Simulation summary

r2SCAN run on CuMg3 [Pnma] finished: stiffness coefficient c44 = 33.5 GPa, stiffness coefficient c55 = 21.3 GPa, stiffness coefficient c66 = 36.1 GPa
r2SCAN+rVV10 run on Cs2RaBr4 [I-42d] finished: m_h (∥ ab) = 11 mₑ, effective hole mass along the crystallographic c axis = 1.7 mₑ
r2SCAN+rVV10 run on K2BaPaTe4 [P2/m] finished: electron m* (∥ b) = 4.7 mₑ
PBEsol run on PdSr3La [I4mm] finished: elastic modulus C33 = 24.07 GPa, elastic modulus C44 = 11.84 GPa, Poisson's ratio (Hill) = 0.250, v_L (polycrystal) = 2.826 km s⁻¹, S-wave velocity of the polycrystalline material = 1.632 km s⁻¹, elastic-constant Debye temperature T_D = 155.6 K
r2SCAN+U+rVV10 run on CoCuKCl5 [C2/c] finished: E_hull = 42 meV per atom, crystallographic density D_x = 2.92 g/cm^3
r2SCAN run on Mn3SiC [Cmcm] finished: ε″ (interband, 0.5 eV) = 44, ε″ (interband, 0.75 eV) = 37, ε″ (interband, 1 eV) = 30, ε″ (interband, 1.25 eV) = 27, ε″ (interband, 1.5 eV) = 27, ε″ (interband, 2 eV) = 19
SevenNet-0 (machine-learned potential) run on TiScNa2S4 [P2/m] finished: Voigt–Reuss–Hill shear modulus = 27.64 GPa, modulus of elasticity (Hill average) = 70.30 GPa, Poisson's ratio (Hill) = 0.272, v_L (polycrystal) = 5.562 km s⁻¹, S-wave velocity of the polycrystalline material = 3.114 km s⁻¹, elastic-constant Debye temperature T_D = 383.8 K
r2SCAN + spin-orbit coupling run on PtZnF6 [R-3], holes (remark: The holes are so heavy that they may hop rather than move in bands, which the calculation assumes) finished: Seebeck coefficient S at T = 300 K and doping concentration 1e+18 cm⁻³ = 850 uV/K, Seebeck coefficient S at T = 300 K and doping concentration 1e+19 cm⁻³ = 652 uV/K, Seebeck coefficient S at T = 300 K and doping concentration 1e+20 cm⁻³ = 453 uV/K, Seebeck coefficient S at T = 300 K and doping concentration 1e+21 cm⁻³ = 253 uV/K